At the r2SCAN level, antiperovskite Ti₃InN shows a cell volume V of 73.80 Å³, a number of formula units Z of 1 and a volume per atom of 14.76 Å³.

According to PBE+D3, InGaPSb (R3m) has a unit-cell volume (hexagonal axes) of 334.1 Å³, a number of formula units Z of 3 and a volume per atom of 27.84 Å³.

At the SevenNet-l3i5 (machine-learned potential) level, LaZn3In (I4mm) shows a volume of the unit cell (Z = 2) of 218.1 Å³ and a volume per atom of 21.81 Å³.

According to PET-OMat-S (machine-learned potential), YGa (Cmcm) has a unit cell volume of 192.8 Å³, a number of atoms in the cell of 8 and a volume per atom of 24.10 Å³.

According to PBE, PtPdSi₂ (P2₁/m) has a unit cell volume of 121.8 Å³ and a number of atoms in the cell of 8.

According to r2SCAN, SrRuSn4 (I4/mcm) has a conventional cell volume of 642.0 Å³ and a number of formula units Z of 4.

At the PBEsol level, LiGaS₂ (Fdd2) shows a unit-cell volume of 643.1 Å³ and a number of formula units Z of 8.

At the HSE06 level, LuAgF₄ (P4/mmm) shows a unit cell volume of 85.15 Å³ and a number of atoms in the cell of 6.

According to r2SCAN+rVV10, K₂Cu₂ThS₄ (C2/m) has a conventional cell volume (Z = 2) of 408.1 Å³.

At the r2SCAN level, B1 InN shows a unit cell volume (Z = 4) of 100.9 Å³ and a volume per atom of 12.61 Å³.

According to PBEsol, Sc₂Ag₃ (I4/mmm) has a volume of the unit cell (Z = 2) of 185.9 Å³.

At the PBEsol level, cubic WO₃ shows a cell volume (4 atoms) of 55.23 Å³ and a volume per atom of 13.81 Å³.

According to LDA, HfTaSi₂ (P4/mmm) has a unit-cell volume (4 atoms) of 68.62 Å³.

At the r2SCAN level, SrMg₂Au₂In (P3̄m1) shows a volume of the conventional unit cell of 140.6 Å³ and a number of formula units Z of 1.

According to optPBE-vdW, SnGeSSe₃ (P2₁/m) has a conventional cell volume of 303.6 Å³ and a number of atoms in the cell of 12.

According to SevenNet-l3i5+D3(BJ) (machine-learned potential), NaMgAsI6 (P312) has a unit-cell volume of 316.2 Å³, a number of atoms in the cell of 9 and a volume per atom of 35.14 Å³.

According to PET-OMat-S (machine-learned potential), CaLaPtCu (P3m1) has a unit cell volume of 102.2 Å³ and a number of formula units Z of 1.

At the r2SCAN level, Mn₂FeSn (Imm2) shows a unit cell volume of 122.7 Å³ and a number of formula units Z of 2.

According to r2SCAN, AgSi2As3 (Cc) has a cell volume of 533.6 Å³ and a number of formula units Z of 4.

At the PET-MAD-S 1.6 (machine-learned potential) level, Cs₂MgCdBr₆ (Fm3̄m) shows a cell volume of 1300 Å³ and a number of formula units Z of 4.

According to r2SCAN, W₂Fe₃Pt₄ (C2/m) has a unit cell volume (Z = 2) of 256.3 Å³ and a volume per atom of 14.24 Å³.

At the PET-MAD-S 1.6 (machine-learned potential) level, NaAgCl₂ (P3̄m1) shows a unit cell volume of 261.1 Å³ and a number of formula units Z of 3.

At the r2SCAN+D3(BJ) level, ZrSeTe (P63mc) shows a volume of the unit cell (6 atoms) of 173.1 Å³.

At the r2SCAN level, Sr₂Pd₃Ga₄Sn (P4̄m2) shows a unit-cell volume of 208.5 Å³ and a number of atoms in the cell of 10.

At the vdW-DF3-opt2 level, IrCu₂ (C2/m) shows a volume of the unit cell of 151.2 Å³ and a number of atoms in the cell of 12.

At the rVV10 level, ZrVS₄ (Cm) shows a unit cell volume (Z = 2) of 242.1 Å³.

At the r2SCAN level, Sc₂HfSi (P6₃/mmc) shows a unit cell volume (8 atoms) of 163.5 Å³ and a volume per atom of 20.44 Å³.

At the GFN1-xTB (tight binding) level, B₂NAs (P4̄m2) shows a volume of the unit cell (4 atoms) of 38.25 Å³ and a volume per atom of 9.563 Å³.

At the PBEsol+D3 level, MgSnCl₆ (P312) shows a cell volume V of 179.3 Å³ and a number of formula units Z of 1.

At the LDA level, L11 PtCu shows a unit cell volume (hexagonal axes, Z = 3) of 78.87 Å³.

According to r2SCAN, Ba2Sm2MnFe2ScO11 (P21) has a unit-cell volume of 494.0 Å³ and a number of atoms in the cell of 38.

According to MACE-MPA-0 (machine-learned potential), Zr4SiGe (I422) has a volume of the unit cell of 237.1 Å³ and a number of formula units Z of 2.